Computed values

formula	symmetry	system	theory	remark	result
B1 lanthanum bismuthide	-	conduction-band electrons	r2SCAN+SOC	The undoped crystal's own electrons and holes change the coefficient by 10 μV/K or more up to 10²⁰ per cm³ at 300 K, up to 10²¹ at 600 K and up to 10²¹ at 900 K, and the second set's often at heavier doping and lower temperature too. Those values hang on the overlap, and on giving electrons and holes the same relaxation time. r2SCAN can close a real gap. HSE06 gives these bands no gap	thermopower at 900 K for a doping level of 1e+18 cm⁻³ -17 uV/K; thermopower at 900 K for a doping level of 1e+19 cm⁻³ -17 uV/K; thermopower at 900 K for a doping level of 1e+20 cm⁻³ -23 uV/K; thermopower at 900 K for a doping level of 1e+21 cm⁻³ -47 uV/K
omeiite (OsAs₂)	-	conduction-band electrons	HSE06+SOC	-	thermopower at 900 K for a doping level of 1e+18 cm⁻³ -681 uV/K; thermopower at 900 K for a doping level of 1e+19 cm⁻³ -511 uV/K; thermopower at 900 K for a doping level of 1e+20 cm⁻³ -318 uV/K; thermopower at 900 K for a doping level of 1e+21 cm⁻³ -156 uV/K
SrYAuSe3	P21/m	electrons	HSE06+SOC	-	thermopower at 900 K for a doping level of 1e+18 cm⁻³ -505 uV/K; thermopower at 900 K for a doping level of 1e+19 cm⁻³ -368 uV/K; thermopower at 900 K for a doping level of 1e+20 cm⁻³ -176 uV/K
Zn₂TiF₈	C2/m	conduction-band electrons	HSE06+SOC	The electrons are so heavy that they may hop rather than move in bands, which the calculation assumes	thermopower at 900 K for a doping level of 1e+18 cm⁻³ -841 uV/K; thermopower at 900 K for a doping level of 1e+19 cm⁻³ -642 uV/K; thermopower at 900 K for a doping level of 1e+20 cm⁻³ -444 uV/K; thermopower at 900 K for a doping level of 1e+21 cm⁻³ -246 uV/K